Calculated properties

r²SCAN+rVV10 gives Ti7Te12 (space group P-1) a magnetic moment of 0.00 μB per formula unit.
GGA-PBE gives Fe3Li2TeO8 (space group P63mc) (remark: another spin order may be lower) a net moment m per formula unit of 13.12 μ_B.
r2SCAN meta-GGA predicts that IrNiLaGe2 (space group I-4m2) has a magnetic moment of 0.8 μB/formula unit.
GGA-PBEsol gives Hf7N (space group P63/mmc) a magnetic moment of 0.00 μB/formula unit.
r²SCAN+rVV10 gives PdBi2 (space group Fm-3m) a total spin moment of 0.00 μB/formula unit.
r²SCAN+rVV10 gives FeBrCl (space group P63mc) a net magnetic moment of 0.00 μB/formula unit.
r2SCAN meta-GGA gives ferruccite (NaBF4) (space group Cmcm) a magnetic moment per formula unit of 0.00 μB.
r²SCAN+rVV10 predicts that EuCs3P2S8 (space group P21) has a magnetic moment of 6.00 μB per formula unit.
r²SCAN+rVV10 gives K3Au3I8 (space group C2/c) a total magnetic moment of 0.00 μB/formula unit.
HSE06 hybrid DFT predicts that Ti2Cr6C4AsP3 (space group Cm) (remark: another spin order may be lower) has a net magnetic moment of 14.81 μB/formula unit.
r2SCAN meta-GGA gives Pt3ZnO4 (space group P-43n) a total spin moment per formula unit of 0.00 μB.
r2SCAN meta-GGA predicts that CdTi2Sb3 (space group P-4m2) has a total magnetic moment of 0.00 μB per formula unit.
r2SCAN meta-GGA predicts that wurtzite LaN has a magnetic moment of 0.00 μB/formula unit.
HSE06+D3 predicts that Hg3Tl2Cl12 (space group P2/m) has a total magnetic moment per formula unit of 0.00 μB.
r²SCAN+rVV10 predicts that In15GaN16 (space group I-43m) has a magnetic moment of 0.00 μB per formula unit.
r²SCAN+U gives MnBe2F6 (space group I4/mmm) (remark: the magnetic order is undecided) a total magnetic moment of 0.00 μB per formula unit.